r2SCAN meta-GGA run on Co7NiSi16 [#225], interstitial B atom (remark: with one Co atom pushed out of its site, with the framework broken) finished: binding energy of a single interstitial B atom = -1.69 eV